Simulation summary

TaNi2 in I4/mmm was studied in r2SCAN meta-GGA, where its electron–phonon coupling constant λ equals 0.31, its percentage of the electron-phonon coupling constant λ from the three lowest branches equals 49 %, its Tc equals 0.00 K, its anisotropic Tc equals 0.00 K, its phonon-enhanced Sommerfeld coefficient equals 3.6 mJ/(K² mol of formula units) and its electronic density of states N(EF) for both spin directions equals 0.39 per eV per atom.
Within r2SCAN meta-GGA, rhombohedral Al3GaZr2 in R-3m is found to have an ε′(633 nm) of 3.1 and an imaginary part of the dielectric function at 633 nm of 31.
rock-salt americium monophosphide was studied in r2SCAN meta-GGA, where its bulk modulus equals 70 GPa.
Within r²SCAN+DMFT at 600 K with no U on the anions, paramagnetic, at long wavelengths, rhombohedral Cl4MnZn in R-3m is found to have a long-wavelength index of refraction from dynamical mean-field theory of 1.87.
trigonal Mg4Nb2O9 in P-3c1 was studied in r2SCAN meta-GGA, where its dE_g/dP equals 5.2 meV/GPa, its computed volumetric deformation potential of the energy gap equals -0.84 eV, its computed volume deformation potential of the minimum direct band gap equals -0.84 eV and its bulk modulus −V(∂P/∂V) equals 160 GPa.
the (-121) triclinic Al2O7V2 surface in P-1 was studied in r2SCAN meta-GGA, where its surface ionization potential (IP) equals 5.56 eV.
Within r2SCAN meta-GGA, orthorhombic Ca2SiZn5 in Cmcm is found to have an EFG Vzz (Si) of -1.30 ×10²¹ V/m² and a Si-site field-gradient asymmetry parameter of 0.51.
the β-In0.5Al1.5O3/β-AlGa0.75In0.25O3 interface, pseudomorphic on β-Al0.5Ga1.5O3(−201) was studied in a dielectric-dependent hybrid+SOC, where its band offset CBM(β-AlGa0.75In0.25O3) − CBM(β-In0.5Al1.5O3) equals -0.348 eV, its computed band gap Eg of β-In0.5Al1.5O3 equals 6.102 eV and its computed band gap Eg of β-AlGa0.75In0.25O3 equals 5.802 eV.
monoclinic NiTe4V2 in C2/m was studied in r2SCAN meta-GGA, where its volume per atom equals 23.2 Å^3/atom.
trigonal HfN2Zn in P3m1 was studied in r2SCAN meta-GGA, where its BTE-calculated LTC along the a axis at 300 K using r2SCAN equals 9.53 W/(m·K), its component of the lattice thermal conductivity tensor along b at 300 K (DFT-r2SCAN, BTE) equals 9.53 W/(m·K), its κL,c(300 K) from DFT (r2SCAN) + phonon BTE equals 7.36 W/(m·K), its mean free path above which phonons carry half of the heat at 300 K (Boltzmann transport, r²SCAN) equals 35.6 nm, its Tr(κL)/3 of the isotopically pure material at 300 K (BTE, r2SCAN functional) equals 8.92 W/(m·K) and its relative weight of four-phonon processes in the scattering of heat-conducting phonons at 300 K (r2SCAN Boltzmann transport) equals 9.0 %.
Within r²SCAN shifted to the HSE06 gap, tetragonal CaFH2Rb in P4/mmm is found to have a long-wavelength refractive index of 1.60, a clamped-ion dielectric permittivity ε(∞) of 2.57, a refractive index at 589 nm of 1.63, an optical anisotropy Δn in the long-wavelength limit of 0.019, a Δn(589 nm) of 0.024 and a νd of 29.
Within PBEsol+DMFT, orthorhombic CuRh in Amm2 is found to have a computed band gap Eg of 0.00 eV.
Within r²SCAN+rVV10, cubic CsSe3U in Pm-3m is found to have a volume per atom of 32.4 Å^3/atom.
Within r²SCAN+U, triclinic Na2Cu2Si4O11·2H2O in P-1 is found to have a computed Eg^dir of 2.97 eV.
monoclinic Al8VW2 in C2/m was studied in r2SCAN meta-GGA, where its shear modulus μ equals 105 GPa, its Young's modulus E equals 252 GPa, its Poisson's ratio equals 0.21, its mass per unit volume equals 6.49 g/cm³ and its bulk modulus −V(∂P/∂V) equals 141 GPa.
Within SevenNet-l3i5 (machine-learned potential), triclinic MoO6TiZr in P1 is found to have a volume per atom of 11.1 Å^3/atom.